First-principles data

- cubic Ba2 Lu1 O6 P1 (space group Fm3̄m, no. 225): DFT-HSE06 computed Eg^dir 6.354 eV
- orthorhombic MoO₃(100)/cubic ZnS(110) interface: r2SCAN+rVV10 W_sep 0.30 J m⁻², shortest nearest-neighbour distance across the interface 2.20 Å, interface dipole 0.36 eV
- Ge₀.₃₈As₀.₃₁Se₀.₃₁ glass: r2SCAN+rVV10 (remark: a learned potential made the glass) average Z*(As) -0.32 e, average Z*(Ge) 1.82 e, average Z*(Se) -1.95 e
- V2ZrS5Te (space group P3m1): HSE06+D3(BJ) computed band gap Eg 0.00 eV
- BaCrF6 (space group C2/m): GW (G0W0 from r2SCAN) computed band gap Eg 3.44 eV
- BaAgAs (space group P63/mmc), interstitial H, in the growth that favours it most: r2SCAN+rVV10 with HSE06 band edges defect formation energy at mid-gap 0.86 eV
- stannite-type Cu₂HgSiTe₄, Ag_Cu, 1 in 8: DFT-HSE06 computed maximum gap around the Fermi energy 0.785 eV, computed occupied-unoccupied gap 0.785 eV
- orthorhombic Mo4 Nb1 W1(010) surface (space group Cmm2, no. 35), 8.9 Å film: r2SCAN+SOC (remark: doubtful: it includes the strain energy of another functional's geometry) surface energy per unit area 2.99 J m⁻²
- Sr7Cd4As4Te5 (space group R-3m), neutral Te vacancy: r2SCAN+rVV10 change in total cell magnetization due to one vacancy 0.98 Bohr magnetons
- tetragonal Al1 Cr1 Ir1 O6 (space group P4₂nm, no. 102): r2SCAN+U Pugh's ratio B/G 1.98, compressional wave velocity 7.63 km/s, vt 4.19 km/s, vm 4.67 km/s, T_Debye 652 K, lower limit of lattice thermal conductivity 2.0 W/(m K)
- monoclinic As4 Pd4 Zr3 (space group Pm, no. 6): DFT-r2SCAN elastic modulus c44 58.3 GPa, elastic modulus c55 49.6 GPa, elastic modulus c66 71.7 GPa, elastic modulus c15 2.5 GPa, elastic modulus c25 0.5 GPa, elastic modulus c35 6.6 GPa
- orthorhombic Ag1 Bi2 In1 S5 (space group Cmc2₁, no. 36), excess electron self-trapped as a small polaron: DFT-r2SCAN (remark: no self-trapped carrier was found) trapping energy 0.00 eV
- monoclinic Ag2 C1 La4 (space group C2/m, no. 12): DFT-r2SCAN main component Vzz of the EFG tensor at Ag -8.60 ×10²¹ V/m², ηQ(Ag) 0.15, main component Vzz of the EFG tensor at C -0.52 ×10²¹ V/m², ηQ(C) 0.11
- aluminum oxynitride glass (AlO₀.₇₅N₀.₅): r2SCAN+rVV10 (remark: a learned potential made the glass) minimum thermal conductivity κ_min at 300 K from the Cahill model 1.5 W/(m K), high-temperature limit of the Cahill-Pohl minimum thermal conductivity 2.1 W/(m K), longitudinal sound speed cL 8.89 km/s, transverse sound velocity 4.91 km/s
- alpha-yttrium sulfofluoride(100) surface (space group P4/nmm, no. 129), YSF-terminated, with YSF beneath, from the bulk band edges: DFT-r2SCAN VBM depth below vacuum 5.81 eV
- RbBBr3 (space group Pnnm): r2SCAN + SOC energy separation of the spin-split valence bands 0.00 meV, spin-splitting parameter α of the valence band 0.00 eV Å, conduction-band spin splitting 0.00 meV, CB spin-splitting coefficient α 0.00 eV Å